Calculated properties

| Formula | Symmetry | Theory | Result |
|---|---|---|---|
| TiCuGa2 | P4/mmm | PBEsol+DMFT | Sommerfeld coefficient γ 4.372 mJ/(mol K²) |
| Co2CdSi | Cmmm | PBEsol+DMFT | Sommerfeld coefficient γ 8.932 mJ/(mol K²) |
| ordered CoTeBr0.5Cl0.5 | Pmm2 | r2SCAN+rVV10 | distance to the convex hull 154 meV per atom; cohesive energy (E_coh) 3.33 eV/atom; N(E_F) 0.16 per eV per atom; γ_band 1.11 mJ/(mol K²); crystal density 6.07 g/cm3; E_form (SOC) -0.364 eV/atom |
| Cl18Nb6Tl2V | R-3 | r2SCAN+U | C_v(50 K) 176 J/(mol K); C_v(100 K) 386 J/(mol K); C_v(200 K) 567 J/(mol K); C_v(298 K) 621 J/(mol K); C_v(600 K) 659 J/(mol K); C_v(1000 K) 670 J/(mol K) |
| monazite O4PSm | - | r²SCAN | C_v(50 K) 16.2 J/(mol K); C_v(100 K) 43.8 J/(mol K); C_v(200 K) 78.6 J/(mol K); C_v(298 K) 99.6 J/(mol K); C_v(600 K) 130.2 J/(mol K); C_v(1000 K) 141.6 J/(mol K) |
| Sc2IrCo | Fm-3m | PBEsol+DMFT | Sommerfeld coefficient γ 5.888 mJ/(mol K²) |
| 2H-Te2V | - | PBEsol+DMFT | Sommerfeld coefficient γ 21.180 mJ/(mol K²) |
| MgZr5Ir6 | Immm | r²SCAN | distance to the convex hull 72 meV per atom; cohesive energy (E_coh) 6.93 eV/atom; N(E_F) 0.62 per eV per atom; γ_band 17.5 mJ/(mol K²); crystal density 13.1 g/cm3; E_form (SOC) -0.841 eV/atom |